We ran r²SCAN on Li3CuO3 in P42/mnm and found that its calculated E_gap is 1.59 eV. As measured, Li3CuO3 (phase not stated) has a band gap of 0.88 eV (298 K, n-type).